Calculated properties

Q: What does DFT-r2SCAN give for orthorhombic LiW2BO8 [Pnn2]?
A: The formation energy from the elements is -2.37 eV atom⁻¹.